{"formula": "Rh3AsP", "sg": "I212121", "xc": "HSE06 hybrid DFT", "lowest optical phonon at the zone centre (negative if imaginary) [cm⁻¹]": 15.86}
{"formula": "a-AlO (atomic ratio Al:O = 40:60)", "case": "point defect Pt(Al)", "xc": "HSE06 hybrid DFT", "remark": "this method missed its lab check; a learned potential made the glass; often inside a band", "standard deviation over sites of the vertical level above valence band (charge -2 to -3) [eV]": 0.35}
{"formula": "Ga2NP", "sg": "R3m", "case": "external pressure of 8 GPa", "xc": "r²SCAN+D4", "calculated band gap [eV]": 0.00}
{"formula": "Ti3RhAl2C", "sg": "Fd-3m", "xc": "r2SCAN meta-GGA", "shear modulus [GPa]": 111, "Young's modulus [GPa]": 276, "Poisson ratio": 0.24, "density [g/cm³]": 5.38, "hydrostatic bulk modulus [GPa]": 178, "universal anisotropy index": 0.00}
{"formula": "Ca2Al3Ge", "sg": "R-3m", "xc": "r2SCAN meta-GGA", "quadrupole coupling size (Al) [MHz]": 7.07, "highest NQR line (Al) [MHz]": 2.01, "field gradient Vzz (Ge) [×10²¹ V/m²]": 6.27, "field gradient's asymmetry (Ge)": 0.00, "quadrupole coupling size (Ge) [MHz]": 29.7, "highest NQR line (Ge) [MHz]": 4.95}
{"formula": "Ti4Ru5Ge", "sg": "P4/mmm", "xc": "r2SCAN meta-GGA", "unscreened plasma energy of free electrons [eV]": 3.42, "least unscreened plasma energy over polarisations [eV]": 0.97, "lowest plasmon [eV]": 11.41, "sunlight absorbed by an opaque piece [%]": 44, "daylight through a 10 nm film [%]": 11, "width of hyperbolic range [eV]": 0.22}
{"formula": "Au4GaSnSb2", "sg": "I4/mmm", "xc": "DFT (PBEsol)", "remark": "without LO-TO splitting", "highest zone-center phonon [cm-1]": 154}
{"formula": "La2FeCo3", "sg": "Cmcm", "xc": "r2SCAN meta-GGA", "formation energy [eV/atom]": 0.09}
{"formula": "Co3Ga3O8", "sg": "P4332", "xc": "r2SCAN meta-GGA", "volume [Å³/atom]": 10.1}
{"formula": "LiAgAsCl6", "sg": "C2", "xc": "r²SCAN+SOC", "remark": "doubtful: the average over energy may be far from the value at the Fermi level itself, and can even change the other way", "density of states within about 0.2 eV of the Fermi level [states/eV per atom]": 0.448}
{"formula": "Sr2IrCu3Ge4", "sg": "P-4m2", "xc": "r2SCAN meta-GGA", "plasma frequency [eV]": 5.03, "rms Fermi velocity [×10⁵ m/s]": 6.60, "resistivity times mean free path [×10⁻¹⁶ Ω m²]": 13.6, "lowest plasma frequency [eV]": 2.74, "highest plasma frequency [eV]": 5.85, "resistivity times mean free path along best axis [×10⁻¹⁶ Ω m²]": 10.2}
{"formula": "Ba4PtSe3", "sg": "I4/mmm", "xc": "HSE06 hybrid DFT", "calculated band gap [eV]": 2.74}
{"formula": "ZnGa2O2", "sg": "P21/c", "xc": "r2SCAN meta-GGA", "formation energy [eV/atom]": -1.34}
{"formula": "Nb2TiMo3", "sg": "Cmm2", "xc": "PBEsol+DMFT", "calculated band gap [eV]": 0.00}
{"formula": "ZrSnTe4", "sg": "I-4", "xc": "DFT (PBEsol)", "lowest optical phonon at the zone centre (negative if imaginary) [cm⁻¹]": 24.43}
{"formula": "Ag4Au8In", "sg": "Pmm2", "xc": "r2SCAN meta-GGA", "plasma frequency [eV]": 6.52, "rms Fermi velocity [×10⁵ m/s]": 10.5, "resistivity times mean free path [×10⁻¹⁶ Ω m²]": 12.6, "lowest plasma frequency [eV]": 5.58, "highest plasma frequency [eV]": 7.40, "resistivity times mean free path along best axis [×10⁻¹⁶ Ω m²]": 9.46}
{"formula": "Sc3N2", "sg": "P-3m1", "xc": "r2SCAN meta-GGA", "reflectance (450 nm) [%]": 20, "reflectance (550 nm) [%]": 39, "reflectance (633 nm) [%]": 50, "reflectance (650 nm) [%]": 51}
{"formula": "TlTcH2Br8", "sg": "C2/m", "xc": "r²SCAN+rVV10", "magnetic moment [μB/atom]": 0.00}
{"formula": "Ag6Bi2SC4O16", "sg": "Fd-3", "xc": "DFT (PBEsol)", "formation energy [eV/atom]": -0.84}
{"formula": "VCoNi2", "sg": "I-4m2", "xc": "r2SCAN meta-GGA", "field gradient Vzz (V) [×10²¹ V/m²]": -0.21, "field gradient's asymmetry (V)": 0.00, "quadrupole coupling size (V) [MHz]": 0.259, "highest NQR line (V) [MHz]": 0.055, "field gradient Vzz (Co) [×10²¹ V/m²]": 1.23, "field gradient's asymmetry (Co)": 0.00}
{"formula": "Nd2Te3", "sg": "Pnma", "xc": "r²SCAN+rVV10", "electron mass (along c) [m_e]": 0.37, "electron mass (along b) [m_e]": 0.37, "electron mass (along a) [m_e]": 0.42}
{"formula": "In2(TeO3)3", "sg": "Pnma", "xc": "r2SCAN meta-GGA", "hole mass (along a) [m_e]": 1.3, "hole mass (along c) [m_e]": 9.3}
{"formula": "C4H6N4O", "sg": "P21/c", "xc": "r²SCAN+rVV10", "formation energy [eV/atom]": -0.23}
{"formula": "SrGa2Sb2", "sg": "R-3m", "xc": "r²SCAN+rVV10", "colour CIELAB (L*)": 73, "colour CIELAB (a*)": 0.00, "colour CIELAB (b*)": -4, "colour CIELAB (C*)": 4}